At the DFT (r2SCAN) level, UNiGa₅ (space group P4/mmm, #123) shows an ε_2^inter(0.5 eV) of 44, an ε_2^inter(0.75 eV) of 34, an ε_2^inter(1 eV) of 37, an ε_2^inter(1.25 eV) of 34, an ε_2^inter(1.5 eV) of 31 and an ε_2^inter(2 eV) of 30.
At the DFT (r2SCAN) level, Ca₄MgPd₃ (space group I4/mcm, #140) shows an ε_2^inter(0.5 eV) of 90, an ε_2^inter(0.75 eV) of 50, an ε_2^inter(1 eV) of 32, an ε_2^inter(1.25 eV) of 25, an ε_2^inter(1.5 eV) of 20 and an ε_2^inter(2 eV) of 9.0.
At the DFT (r2SCAN) level, Y₂ZrIr₃ (space group P3̄m1, #164) shows an ε_2^inter(3 eV) of 9.9 and an ε_2^inter(5 eV) of 11.
At the DFT (r2SCAN) level, AgAl₃ (space group P1̄, #2) shows an ε_2^inter(3 eV) of 13 and an ε_2^inter(5 eV) of 2.5.
According to DFT (r2SCAN), BaYAu₂Ge₂ (space group P3̄m1, #164) has an ε_2^inter(3 eV) of 8.4 and an ε_2^inter(5 eV) of 7.8.
According to DFT (r2SCAN), Hf₂AsP (space group R3m, #160) has an ε_2^inter(3 eV) of 14 and an ε_2^inter(5 eV) of 10.
At the r²SCAN+rVV10 level, ZrH₂Cl₃ (space group P6₃/mmc, #194) shows an ε_2^inter(3 eV) of 0.12 and an ε_2^inter(5 eV) of 4.1.
At the DFT (r2SCAN) level, Mg2Pt3Al (space group P-3m1) shows an ε_2^inter(3 eV) of 8.1 and an ε_2^inter(5 eV) of 4.8.
At the DFT (r2SCAN) level, Pd2Pt5Al (space group Pbam) shows an ε_2^inter(0.5 eV) of 153, an ε_2^inter(0.75 eV) of 92, an ε_2^inter(1 eV) of 76, an ε_2^inter(1.25 eV) of 52, an ε_2^inter(1.5 eV) of 36 and an ε_2^inter(2 eV) of 24.
According to DFT (r2SCAN), Mg2Ir5BeB2 (space group P4/mbm) has an ε_2^inter(0.5 eV) of 56, an ε_2^inter(0.75 eV) of 35, an ε_2^inter(1 eV) of 20, an ε_2^inter(1.25 eV) of 12, an ε_2^inter(1.5 eV) of 13 and an ε_2^inter(2 eV) of 11.
According to DFT (r2SCAN), CePa8 (space group I4/mmm) has an ε_2^inter(3 eV) of 22 and an ε_2^inter(5 eV) of 9.6.
According to r²SCAN+U, YbMnO₄ (space group I4₁/amd, #141) has an ε_2^inter(0.5 eV) of 6.9, an ε_2^inter(0.75 eV) of 2.1, an ε_2^inter(1 eV) of 1.3, an ε_2^inter(1.25 eV) of 1.2, an ε_2^inter(1.5 eV) of 0.22 and an ε_2^inter(2 eV) of 0.64.
According to DFT (r2SCAN), Ag₆Zn (space group R3̄m, #166) has an ε_2^inter(0.5 eV) of 25, an ε_2^inter(0.75 eV) of 13, an ε_2^inter(1 eV) of 5.3, an ε_2^inter(1.25 eV) of 2.6, an ε_2^inter(1.5 eV) of 1.6 and an ε_2^inter(2 eV) of 0.74.
According to r²SCAN+rVV10, BaPt₄Bi₁₂ (space group Im3̄, #204) has an ε_2^inter(0.5 eV) of 85, an ε_2^inter(0.75 eV) of 37, an ε_2^inter(1 eV) of 29, an ε_2^inter(1.25 eV) of 37, an ε_2^inter(1.5 eV) of 36 and an ε_2^inter(2 eV) of 24.
At the DFT (r2SCAN) level, IrInSn₂ (space group Cmcm, #63) shows an ε_2^inter(0.5 eV) of 20, an ε_2^inter(0.75 eV) of 22, an ε_2^inter(1 eV) of 29, an ε_2^inter(1.25 eV) of 34, an ε_2^inter(1.5 eV) of 29 and an ε_2^inter(2 eV) of 32.
At the r²SCAN+rVV10 level, La₂FeCo (space group R3m, #160) shows an ε_2^inter(0.5 eV) of 41, an ε_2^inter(0.75 eV) of 34, an ε_2^inter(1 eV) of 34, an ε_2^inter(1.25 eV) of 27, an ε_2^inter(1.5 eV) of 20 and an ε_2^inter(2 eV) of 24.
According to DFT (r2SCAN), Pt₃Cu₃Al₂ (space group Pmmm, #47) has an ε_2^inter(3 eV) of 11 and an ε_2^inter(5 eV) of 6.0.
According to DFT (r2SCAN), Sc₂ZrRh₃Ge₃ (space group Amm2, #38) has an ε_2^inter(0.5 eV) of 25, an ε_2^inter(0.75 eV) of 21, an ε_2^inter(1 eV) of 23, an ε_2^inter(1.25 eV) of 25, an ε_2^inter(1.5 eV) of 21 and an ε_2^inter(2 eV) of 15.
At the r²SCAN+rVV10 level, CsCuZrTeS₂ (space group Cmcm, #63) shows an ε_2^inter(0.5 eV) of 0.60, an ε_2^inter(0.75 eV) of 0.74, an ε_2^inter(1 eV) of 1.7, an ε_2^inter(1.25 eV) of 1.5, an ε_2^inter(1.5 eV) of 1.9 and an ε_2^inter(2 eV) of 7.6.
At the DFT (r2SCAN) level, Sr4Nb3O10 (space group I4/mmm) shows an ε_2^inter(3 eV) of 0.52 and an ε_2^inter(5 eV) of 2.3.
According to DFT (r2SCAN), Sr₃Al₄Si₂ (space group C2/m, #12) has an ε_2^inter(0.5 eV) of 16, an ε_2^inter(0.75 eV) of 11, an ε_2^inter(1 eV) of 10, an ε_2^inter(1.25 eV) of 7.1, an ε_2^inter(1.5 eV) of 7.5 and an ε_2^inter(2 eV) of 14.
According to DFT (r2SCAN), Ca₂LaSnO (space group P4/mmm, #123) has an ε_2^inter(3 eV) of 11 and an ε_2^inter(5 eV) of 5.7.
At the DFT (r2SCAN) level, ThRhGa (space group P6̄2m, #189) shows an ε_2^inter(3 eV) of 16 and an ε_2^inter(5 eV) of 12.
According to DFT (r2SCAN), Ba₃Pd₂Pt₇ (space group R3̄m, #166) has an ε_2^inter(3 eV) of 11 and an ε_2^inter(5 eV) of 6.2.